| crystal | space group | method | remark | result |
|---|---|---|---|---|
| ordered In₁.₅Ga₀.₅O₃ | Cmc2₁ | r2SCAN + spin-orbit coupling | The undoped crystal's own electrons and holes change the coefficient by 10 μV/K or more up to 10¹⁸ per cm³ at 900 K, and the second set's often at heavier doping and lower temperature too. Those values hang on the gap, and on giving electrons and holes the same relaxation time. r2SCAN usually makes a gap too narrow. HSE06 gives these bands a gap of 2.24 eV | thermoelectric power of the undoped crystal at 900 K with density-of-states scattering -698 uV/K |
| LiP5 | Pna21 | HSE06 + spin-orbit coupling | - | thermoelectric power of the undoped crystal at 900 K with density-of-states scattering -557 uV/K |
| ZrTi₂Ni₄As₄ | Pm | HSE06 + spin-orbit coupling | - | thermoelectric power of the undoped crystal at 300 K with density-of-states scattering 11 uV/K; thermoelectric power of the undoped crystal at 600 K with density-of-states scattering 19 uV/K; thermoelectric power of the undoped crystal at 900 K with density-of-states scattering 27 uV/K |
| Sn2Te5 | C2/m | r2SCAN + spin-orbit coupling | The undoped crystal's own electrons and holes change the coefficient by 10 μV/K or more up to 10¹⁸ per cm³ at 300 K, up to 10¹⁹ at 600 K and up to 10¹⁹ at 900 K, and the second set's often at heavier doping and lower temperature too. Those values hang on the gap, and on giving electrons and holes the same relaxation time. r2SCAN usually makes a gap too narrow. HSE06 gives these bands a gap of 0.32 eV | thermoelectric power of the undoped crystal at 300 K with density-of-states scattering 46 uV/K; thermoelectric power of the undoped crystal at 600 K with density-of-states scattering 68 uV/K; thermoelectric power of the undoped crystal at 900 K with density-of-states scattering 83 uV/K |
| Ca₂ZnN₂ | I4/mmm | r2SCAN + spin-orbit coupling | The undoped crystal's own electrons and holes change the coefficient by 10 μV/K or more up to 10¹⁹ per cm³ at 900 K, and the second set's often at heavier doping and lower temperature too. Those values hang on the gap, and on giving electrons and holes the same relaxation time. r2SCAN usually makes a gap too narrow. HSE06 gives these bands a gap of 1.63 eV | thermoelectric power of the undoped crystal at 600 K with density-of-states scattering 293 uV/K; thermoelectric power of the undoped crystal at 900 K with density-of-states scattering 139 uV/K |
| Cu2MgGeTe4 | I-42m | HSE06 + spin-orbit coupling | - | thermoelectric power of the undoped crystal at 600 K with density-of-states scattering -133 uV/K; thermoelectric power of the undoped crystal at 900 K with density-of-states scattering -35 uV/K |
| LuAgSi | P-62m | HSE06 + spin-orbit coupling | - | thermoelectric power of the undoped crystal at 300 K with density-of-states scattering -22 uV/K; thermoelectric power of the undoped crystal at 600 K with density-of-states scattering -27 uV/K; thermoelectric power of the undoped crystal at 900 K with density-of-states scattering -22 uV/K |
| ordered Mg₀.₂₅Cd₀.₇₅Te | I-42m | HSE06 + spin-orbit coupling | - | thermoelectric power of the undoped crystal at 900 K with density-of-states scattering -959 uV/K |
| Mg₂InSbN₄ | Pmn2₁ | r2SCAN + spin-orbit coupling | - | thermoelectric power of the undoped crystal at 900 K with density-of-states scattering -815 uV/K |
| TmCuPb | P6₃mc | DFT-HSE06 | - | thermoelectric power of the undoped crystal at 300 K with density-of-states scattering 4 uV/K; thermoelectric power of the undoped crystal at 600 K with density-of-states scattering 9 uV/K; thermoelectric power of the undoped crystal at 900 K with density-of-states scattering 13 uV/K |
| Ca₂Bi₂O₂Se₃ | C2/m | HSE06 + spin-orbit coupling | - | thermoelectric power of the undoped crystal at 600 K with density-of-states scattering 693 uV/K; thermoelectric power of the undoped crystal at 900 K with density-of-states scattering 491 uV/K |
| Cu₂SnTe₃ | Imm2 | r2SCAN + spin-orbit coupling | The undoped crystal's own electrons and holes change the coefficient by 10 μV/K or more up to 10²⁰ per cm³ at 300 K, up to 10²⁰ at 600 K and up to 10²¹ at 900 K, and the second set's often at heavier doping and lower temperature too. Those values, of which some even have their sign reversed, hang on the overlap, and on giving electrons and holes the same relaxation time. r2SCAN can close a real gap. HSE06 gives these bands no gap | thermoelectric power of the undoped crystal at 300 K with density-of-states scattering -11 uV/K; thermoelectric power of the undoped crystal at 600 K with density-of-states scattering -15 uV/K; thermoelectric power of the undoped crystal at 900 K with density-of-states scattering -10 uV/K |